Calculated properties

1. W₂VYO₈ (space group P2/c): r²SCAN+U shear modulus μ 65.7 GPa, tensile modulus 175 GPa, Poisson coefficient 0.33, theoretical density 7.40 g cm⁻³, bulk modulus B 174 GPa, universal anisotropy index A^U 1.0
2. FeCoLaCaO₆ (space group Pc): r²SCAN+U elastic stiffness constant C11 299 GPa, elastic stiffness constant C12 120 GPa, elastic stiffness constant C13 138 GPa, elastic stiffness constant C22 279 GPa, elastic stiffness constant C23 113 GPa, elastic stiffness constant C33 284 GPa